{"compound": "MnN", "space_group": "I4/mmm, no. 139", "system": "under biaxial strain of -1% in the (001) plane", "method": "PET-OMat-S (machine-learned potential)", "E_strain [meV atom⁻¹]": 2.408, "mean in-plane stress (negative in compression) [GPa]": -4.856}
{"compound": "Nb7Mo", "space_group": "P4/mmm, no. 123", "system": "under biaxial strain of +0.75% in the (110) plane", "method": "PET-MAD-S 1.6 (machine-learned potential)", "E_strain [meV atom⁻¹]": 0.431, "mean in-plane stress (negative in compression) [GPa]": 0.643}
{"compound": "KSeO4", "space_group": "P-1", "system": "+2.25% uniaxial strain along [100]", "method": "PBEsol", "E_strain [meV atom⁻¹]": 0.176, "axial stress under uniaxial loading (tensile positive) [GPa]": 0.310}
{"compound": "MoPd4Ag", "space_group": "Pmmm, no. 47", "system": "under biaxial strain of +2.4% in the (010) plane", "method": "PET-OMAD-S (machine-learned potential)", "E_strain [meV atom⁻¹]": 11.14, "mean in-plane stress (negative in compression) [GPa]": 4.642}
{"compound": "Ca2AgO6I", "space_group": "R3, no. 146", "system": "under uniaxial strain of +4.5% in the [1-100] direction, other dimensions fixed", "method": "MACE-MPA-0+D3(BJ) (machine-learned potential)", "E_strain [meV atom⁻¹]": 13.13, "axial stress under uniaxial loading (tensile positive) [GPa]": 6.345}
{"compound": "Rh7Ga", "space_group": "Fm-3m, no. 225", "system": "under uniaxial strain of +2.4% in the [001] direction, other dimensions fixed", "method": "PET-MAD-S 1.6 (machine-learned potential)", "E_strain [meV atom⁻¹]": 8.047, "axial stress under uniaxial loading (tensile positive) [GPa]": 7.682}
{"compound": "NiAu3", "space_group": "P4/mmm, no. 123", "system": "under biaxial strain of -4.5% in the (001) plane", "method": "r2SCAN", "remark": "doubtful", "E_strain [meV atom⁻¹]": 13.57}
{"compound": "AgIn2F7", "space_group": "R-3m", "system": "-1.5% uniaxial strain along [0001]", "method": "PBEsol", "E_strain [meV atom⁻¹]": 1.087, "axial stress under uniaxial loading (tensile positive) [GPa]": -1.677}
{"compound": "3R-InSe", "system": "(10-10) plane strained biaxially by +2.4%, remaining dimensions unchanged", "method": "r²SCAN+D3(BJ)", "E_strain [meV atom⁻¹]": 5.811, "mean in-plane stress (negative in compression) [GPa]": 1.249}
{"compound": "TlSnSbBr6", "space_group": "P312, no. 149", "system": "(0001) plane strained biaxially by -3.6%, remaining dimensions unchanged", "method": "r2SCAN", "E_strain [meV atom⁻¹]": 14.89, "mean in-plane stress (negative in compression) [GPa]": -1.822}
{"compound": "ordered Ba0.5Ca0.5S", "space_group": "R-3m, no. 166", "system": "under biaxial strain of +0.8% in the (0001) plane", "method": "PBEsol", "E_strain [meV atom⁻¹]": 0.830, "mean in-plane stress (negative in compression) [GPa]": 0.677}
{"compound": "α-Co", "space_group": "P63/mmc, no. 194", "system": "+3% [1-100]/[0001] shear strain", "method": "PET-OMat-S (machine-learned potential)", "E_strain [meV atom⁻¹]": 2.424, "tangential stress [GPa]": 2.381}